Computed values

* BaAg2SiO4 (space group I222, no. 23): r²SCAN field gradient Vzz (Si) -0.142 ×10²¹ V/m², field gradient's asymmetry (Si) 0.26, field gradient Vzz (O) -4.76 ×10²¹ V/m², field gradient's asymmetry (O) 0.42, quadrupole coupling size (O) 2.95 MHz, highest NQR line (O) 0.856 MHz
* Rb4ZnH6 (space group Cm): r²SCAN hole mass (at 4° from c) 2.8 m_e, hole mass (along b) 4.7 m_e, hole mass (at 4° from the normal to the bc plane) 7.1 m_e
* carbonyl sulfide (COS) (space group R3m, no. 160), at 2 GPa: HSE06+D3 lattice constant a 5.821 Å, lattice constant c 5.661 Å, density 1.801 g/cm³, mean distance to the nearest neighbour 1.289 Å, shortest distance from C to its first shell of neighbours 1.161 Å, longest distance from C to its first shell of neighbours 1.161 Å; vs lab value: COS (F0_2, R3m) at ambient pressure: a = 6.21, c = 5.87 Å (below 135 K)
* ordered Cd0.25Zn0.75S (space group P-43m, no. 215), aluminum substitutional on zinc (Al_Zn): DD-RSH-CAM transition level above valence band (+1/0) 3.57 eV, transition level below conduction band (+1/0) 0.03 eV
* C20H24N2O6S2 (space group P-1): r2SCAN+rVV10 electron density of states mass 4.8 m_e, effective density of conduction states at 300 K 2.6e+20 per cm³, distance to the next conduction band 0.19 eV, hole mass 6.8 m_e, hole density of states mass 6.3 m_e, effective density of valence states at 300 K 3.9e+20 per cm³
* AsSeI (space group P21/c), electrons: HSE06+SOC Seebeck coefficient at 300 K (doping 1e+18 per cm³) -499 μV/K, Seebeck coefficient at 300 K (doping 1e+19 per cm³) -304 μV/K, Seebeck coefficient at 300 K (doping 1e+20 per cm³) -134 μV/K, Seebeck coefficient at 300 K (doping 1e+21 per cm³) -44 μV/K
* SrWSiN4 (space group P63, no. 173), temperature: 300: Boltzmann equation in PET-MAD, on a structure that the potential relaxed and DFT didn't mean lattice thermal conductivity at 300 K by the Boltzmann equation in a learned potential 1.17 W/(m K), lattice thermal conductivity in its best direction at 300 K by the Boltzmann equation in a learned potential 1.60 W/(m K), ratio of the best direction's lattice thermal conductivity to the worst's at 300 K by the Boltzmann equation in a learned potential 1.69, mean lattice thermal conductivity with one isotope of each element at 300 K by the Boltzmann equation in a learned potential 1.17 W/(m K), mean width of the phonons, as a share of their frequency, at 300 K by the Boltzmann equation in a learned potential 2.78 %, share of the lattice thermal conductivity that is tunnelling between modes at 300 K by the Boltzmann equation in a learned potential 45.58 %
* LaCuSe2 (space group P3m1, no. 156): r2SCAN+rVV10 mean electron mass 1.10 m_e